First-principles data

Compound  Space group  Method  Remark  Result
Au4 In1 Sn3  Pmm2, No. 25  r2SCAN+SOC  -  cell volume (8 atoms) 179.5 Å³; volume per atom 22.44 Å³
K2PbBr4  C2/m  GGA-PBEsol  -  cell volume (Z = 2) 492.0 Å³
Ag16 Cd7 Cr1 O32 Si8  C2, No. 5  r²SCAN  -  cell volume (Z = 2) 1699 Å³
Bi8Te3SeS2  Pm  r2SCAN+D3(BJ)  -  cell volume 448.9 Å³; number of formula units Z 1
Sr5(AsO4)3F  P63/m  r²SCAN  -  cell volume (42 atoms) 642.6 Å³
Nb3MoSe8  Pmm2  rev-vdW-DF2  -  cell volume (12 atoms) 258.8 Å³
Ga2 Se1 Te2  R-3m, No. 166  PBE+D3(BJ)  -  cell volume (hexagonal axes, Z = 3) 363.5 Å³; volume per atom 24.23 Å³
ScHf3Ni4  Pm  r²SCAN  -  cell volume 128.7 Å³; number of formula units Z 1
Cu2 Mg1 S3 Se1 Si1  Cm, No. 8  r²SCAN  -  cell volume 309.7 Å³; number of formula units Z 2
Ag3 Al1 Ga2 O6  C2/m, No. 12  GGA-PBEsol  -  cell volume (Z = 2) 278.1 Å³
Al2 Zn4 Zr3  C2/m, No. 12  r²SCAN  -  cell volume 311.8 Å³; number of formula units Z 2; volume per atom 17.32 Å³
Ag1 Al2 La1 Pt2  Cccm, No. 66  GGA-PBEsol  -  cell volume 442.2 Å³; number of formula units Z 4
Bi1 In4 Te3  I4/mmm, No. 139  GGA-PBEsol  -  cell volume 468.7 Å³; number of atoms in the cell 16
cubic perovskite PbSnO3  -  revPBE  -  cell volume 71.29 Å³; number of atoms in the cell 5; volume per atom 14.26 Å³
Co1 Fe6 Pt1  P4/mmm, No. 123  EAM (force field)  -  cell volume 91.97 Å³; number of formula units Z 1
Co1 Ge2  Fm-3m, No. 225  r²SCAN  -  cell volume (12 atoms) 175.7 Å³; volume per atom 14.64 Å³
Lu1 Rb1 Se2  R-3m, No. 166  r2SCAN+rVV10  -  cell volume (hexagonal axes, Z = 3) 346.4 Å³
As2 O1 Sr4  I4/mmm, No. 139  LDA  -  cell volume (14 atoms) 363.5 Å³
LiGdBr4  I41/a  r2SCAN+rVV10  -  cell volume (24 atoms) 649.0 Å³
B4 Cr1 Y1  Pbam, No. 55  r2SCAN+rVV10  -  cell volume 235.0 Å³; number of atoms in the cell 24
monoclinic Nb6C5  C2/m, No. 12  GGA-PBE  -  cell volume (Z = 2) 269.3 Å³
Co3 Mo3 Pt2  Pmm2, No. 25  r²SCAN  -  cell volume (8 atoms) 112.3 Å³; volume per atom 14.03 Å³
Sc2Mo3O12  Pbcn  r2SCAN+U  -  cell volume 1236 Å³; number of formula units Z 4
Cd1 Cu2 Se3 Si1 Te1  Cm, No. 8  r²SCAN  -  cell volume (Z = 2) 379.7 Å³; volume per atom 23.73 Å³
MnZnCu2Te4  P-42m  r²SCAN  not the ground state  cell volume (Z = 1) 207.2 Å³
Cs2 I6 Sn1  Fm-3m, No. 225  B3LYP  -  cell volume 1880 Å³; number of atoms in the cell 36; volume per atom 52.22 Å³
inverse Heusler Mn2RuSi  F-43m, No. 216  GGA-PBEsol  doubtful  cell volume (Z = 4) 188.1 Å³
D022 VNi3  I4/mmm  BEEF-vdW  -  cell volume (8 atoms) 91.28 Å³
Al2 Ga3 P4 Sb1  R3m, No. 160  r²SCAN  -  cell volume (hexagonal axes, 30 atoms) 658.3 Å³
Ca3 O7 V2  I4/mmm, No. 139  r²SCAN  -  cell volume 271.7 Å³; number of atoms in the cell 24; volume per atom 11.32 Å³
P1 S2 Y3  P-3m1, No. 164  r²SCAN  -  cell volume (6 atoms) 130.3 Å³
Al4 As3 P1  P-43m, No. 215  WC  -  cell volume 181.0 Å³; number of atoms in the cell 8; volume per atom 22.62 Å³